CuAgAu2In2Al2Te8 (space group C2, monoclinic) by HSE06 => mean Cu–neighbor distance (4 nearest neighbors) 2.618 Å, mean Ag–neighbor distance (4 nearest neighbors) 2.763 Å